When SrCaMgP₂ in Cmc2₁ is calculated with HSE, the cell volume V (Z = 4) is 498.1 Å³.